DFT results

## Ga3 Zr2(011) (Fdd2)
DFT-PBEsol results
γ_surf: 1.94 J/m^2